At the HSE06+D3(BJ) level, trigonal Pt2Zr2Se5Te3 (space group P3m1) (+2.4% biaxial strain in the (0001) plane, other dimensions held) shows an average DOS within approximately ±0.4 eV of the Fermi level of 0.231 states/eV per atom.

According to HSE06, α-tantalum oxide phosphate has a calculated band-gap energy of 5.55 eV.

According to PET-OMat-S (machine-learned potential), Co5Ga4Al (space group P4/mmm) has a formation enthalpy of -0.34 eV atom⁻¹.

According to r2SCAN, PdSb2O6 (space group P42/mnm) has a bulk modulus B0 of 196 GPa.

At the PBEsol level, orthorhombic CaBC5 (space group Amm2) shows a formation enthalpy of -0.20 eV atom⁻¹.

According to PBEsol+DMFT, cubic Cu6GeO8 (space group Fm-3m) (at 6 GPa) has a calculated band-gap energy of 1.57 eV.

At the r2SCAN level, Mg4BeSi5F30 (space group R-3) shows a formation enthalpy of -3.55 eV atom⁻¹.

According to r2SCAN, orthorhombic Cu2SiS3 (space group Cmc2_1) has an energy above the ground-state hull of 8 meV per atom, a cohesion energy of 4.10 eV atom⁻¹ and a density of 3.99 g/cm³. When Cu2SiS3 (Cmc21) is measured, the density is 3.81 g/cm³ (high-temperature form).